DFT results

zincblende zinc telluride | r2SCAN+rVV10 | cooling rate of a hot electron by polar phonons: 0.296 eV/ps | time between a hot electron's emissions of polar phonons: 53.9 fs | mass of a hot electron: 0.134 mₑ | cooling rate of a hot hole by polar phonons: 0.583 eV/ps | time between a hot hole's emissions of polar phonons: 27.3 fs | mass of a hot hole: 0.551 mₑ